First-principles data

r²SCAN gives Ca2LaNbO6 (R3) a largest longitudinal e of 1.16 C/m², a largest longitudinal d of 10.9 pC/N, a largest shear d of 21.9 pC/N, a size of hydrostatic d of 5.0 pC/N, a largest longitudinal g of 53.8 mV m/N and a largest thickness coupling k2 of 3.6 %. r²SCAN predicts that zinc oxide (P3m1, #156) has a largest longitudinal e of 1.10 C/m², a largest longitudinal d of 8.8 pC/N, a largest shear d of 14.2 pC/N, a size of hydrostatic d of 0.0 pC/N, a largest longitudinal g of 90.2 mV m/N and a largest thickness coupling k2 of 5.8 %. r2SCAN+rVV10 and r2SCAN gives Ag3VS4 (P-43m) a largest longitudinal e of 0.07 C/m², a largest longitudinal d of 7.0 pC/N, a largest shear d of 12.1 pC/N, a size of hydrostatic d of 0.0 pC/N, a largest longitudinal g of 131 mV m/N and a largest thickness coupling k2 of 0.3 %. r2SCAN and HSE06 predicts that Y₂MnO₂Se₂ (P4̄m2, #115) has a largest longitudinal e of 0.32 C/m², a largest longitudinal d of 6.1 pC/N, a largest shear d of 15.8 pC/N, a size of hydrostatic d of 0.0 pC/N, a largest longitudinal g of 40.9 mV m/N and a largest thickness coupling k2 of 0.5 %. r2SCAN+rVV10 and r2SCAN gives KPrSiS₄ (P2₁, #4) a largest longitudinal e of 0.77 C/m², a largest longitudinal d of 14.4 pC/N, a largest shear d of 15.6 pC/N, a size of hydrostatic d of 9.9 pC/N, a largest longitudinal g of 120 mV m/N and a largest thickness coupling k2 of 8.8 %. r²SCAN gives Ba4Lu6O13 (Iba2) a largest longitudinal e of 0.40 C/m², a largest longitudinal d of 2.2 pC/N, a largest shear d of 3.3 pC/N, a size of hydrostatic d of 3.5 pC/N, a largest longitudinal g of 15.8 mV m/N and a largest thickness coupling k2 of 0.6 %. r2SCAN and HSE06 predicts that Cu₂Mg(PO₄)₂ (P1, #1) has a largest longitudinal e of 0.58 C/m², a largest longitudinal d of 6.3 pC/N, a largest shear d of 9.9 pC/N, a size of hydrostatic d of 5.9 pC/N, a largest longitudinal g of 91.2 mV m/N and a largest thickness coupling k2 of 4.7 %. r2SCAN+U+rVV10 and HSE06 predicts that C₂H₁₄Mn₂N₂O₁₀P₂ (P1, #1) has a largest longitudinal e of 0.35 C/m², a largest longitudinal d of 10.4 pC/N, a largest shear d of 16.4 pC/N, a size of hydrostatic d of 6.0 pC/N, a largest longitudinal g of 150 mV m/N and a largest thickness coupling k2 of 3.4 %.